Simulation summary

formula & symmetry & method & conventional cell volume [Å³] & number of atoms in the cell & volume per atom [Å³] \\
\hline
GeSi$_{2}$N$_{4}$ & Cc, monoclinic & DFT (PBEsol) & 284.2 & 28 & 10.15 \\